According to r²SCAN, tetragonal SrZn2PtGe (I4mm) has a resistivity from phonons at 300 K (in the basal plane) of 23.71 μΩ cm, a resistivity from phonons at 300 K (along c) of 13.19 μΩ cm, an electron-phonon coupling constant λ of 0.389 and an electrons' mean free path at 300 K of 10.19 nm.